formula; space group; case; functional; remark; result
PdLaCaGe₂; #12; -; r²SCAN; -; "real permittivity ε′ at 633 nm 2.3; optical dielectric constant (imaginary part, 633 nm) 14"
K2Ag2BaCl6; C2/m; -; r2SCAN+rVV10; -; "conduction-band density-of-states effective mass 0.51 mₑ; effective density of states for electrons at room temperature 9.2e+18 per cm³; gap to the next-higher conduction band 1.60 eV; hole eff. mass 3.3 mₑ; mh* (DOS) 3.4 mₑ; VB effective density of states at room temperature 1.6e+20 per cm³"
CaMgP₂O₇ (calcium magnesium pyrophosphate); #2; native magnesium interstitial (Mgᵢ); HSE06; further charges may be stable; "(+2/0) charge transition level above the VBM 5.25 eV; (+2/0) charge transition level below the CBM 1.97 eV"
CaAl₂O₄ (monocalcium aluminate); #11; antisite aluminum on the calcium sublattice (Al_Ca); r2SCAN with HSE06 band edges; -; "(+1/0) charge transition level above the VBM 4.89 eV; (+1/0) charge transition level below the CBM 2.00 eV; (0/-1) charge transition level above the VBM 5.35 eV; (0/-1) charge transition level below the CBM 1.53 eV; (-1/-2) charge transition level above the VBM 6.56 eV; (-1/-2) charge transition level below the CBM 0.33 eV"
SnRu₅Hf₄; #123; -; r²SCAN; -; "absorption cross section per unit volume of a small sphere in water from 400 to 700 nm 9.5 μm²/μm³; absorption cross section per unit volume of a small sphere in water from 700 to 1350 nm 3.9 μm²/μm³"
Ti₆Ge₂Si; #189; -; r²SCAN; -; "R(450 nm) 44 %; R(550 nm) 44 %; R(633 nm) 55 %; R(650 nm) 57 %"
La2Ag3Zn; Pmm2; -; r²SCAN; -; "R(450 nm) 54 %; R(550 nm) 62 %; R(633 nm) 72 %; R(650 nm) 73 %"
NiZr₄P; #124; -; r²SCAN; -; ρ(300 K) 90.0 micro-ohm cm
La3RuIn3Ge2; P-62m; -; r²SCAN; -; "R(450 nm) 53 %; R(550 nm) 50 %; R(633 nm) 50 %; R(650 nm) 49 %"
La₂SbO; #129; -; Ziman's formula (on r2SCAN's electron-phonon coupling, with PBEsol's spin-orbit correction); -; phonon-limited (1/ρ)(dρ/dT) at room temperature 0.363 % per K
hexagonal boron nitride; -; defect pair of antisite nitrogen on the boron sublattice and hydrogen at an interstitial site (N_B–Hᵢ); r²SCAN; the host may rearrange around N_B(-1); association energy (energy released on pairing) for N_B′ + Hᵢ′ → (N_B-Hᵢ)′′ 1.61 eV
ScPS₄ (scandium thiophosphate); #14; -; r2SCAN+rVV10; -; "elastic modulus c44 18.3 GPa; elastic modulus c55 24.7 GPa; elastic modulus c66 10.4 GPa; elastic modulus c15 -10.4 GPa; elastic modulus c25 -4.2 GPa; elastic modulus c35 -20.7 GPa"
MoW₁₄Ta; #65; -; r²SCAN; -; "N_5d(EF) of Ta in states/(eV·Ta atom) 0.25; N_5d(EF) of W in states/(eV·W atom) 0.29; N_4d(EF) of Mo in states/(eV·Mo atom) 0.33"
TaSrO₂; #12; -; PBEsol; -; Ta-site bond length averaged over the 6 nearest neighbours 2.204 Å
GaCu₆Ca₁₂; #204; -; r²SCAN; -; mean atomic volume 28.0 Å^3/atom
Pd₁₂Hf₃Mg; #123; -; r²SCAN; -; "shear modulus of elasticity 81.2 GPa; elastic modulus 211 GPa; Poisson ratio 0.30; D_calc 12.2 g cm⁻³; bulk modulus B 176 GPa; universal anisotropy index (5G_V/GR + KV/KR − 6) 0.40"
In₅Ga₂P₇; #44; -; r²SCAN; -; E_f -0.40 eV atom⁻¹
FeSc₄Sb; #15; -; r²SCAN; -; "per-atom electron population of the occupied Sb(5p) states 4.1; mean energy of the filled antimony 5p states measured from the Fermi level -3.34 eV"
In₄Te₃(010) covered by Xe(100); -; -; r2SCAN+rVV10; -; "interface separation energy 0.109 J/m^2; shortest distance across the interface 4.20 Å; interfacial dipole energy -0.212 eV"
EuTaO₄ (europium orthotantalate); #15; -; r²SCAN; -; "phonon cut-off frequency ν_max 820 cm-1; frequency of the uppermost LO branch as q → 0 820 cm-1; average phonon frequency 349 cm-1; θD (from mean phonon frequency) 670 K; largest phonon band gap 0 cm-1; zero-point vibrational energy (ZPVE) 65.0 meV per atom"
LiCsCN₂; #129; -; r2SCAN+rVV10; -; net spin moment 0.00 Bohr magnetons per atom
Sn₂CeNa₃Se₆; #12; -; HSE06; -; magnitude of the largest Ce magnetic moment within atomic spheres 0.99 Bohr magnetons
IrY₂P; #38; -; r²SCAN; -; "colour parameter L* 76; a* coordinate in CIELAB color space -2; colour coordinate b* 1; chroma (C*ab) 2"
Ag₆AtCl₅; #12; -; r²SCAN; -; "distance to the convex hull 21 meV per atom; D_calc 6.24 g cm⁻³; ΔHf (incl. SOC) -0.525 eV atom⁻¹"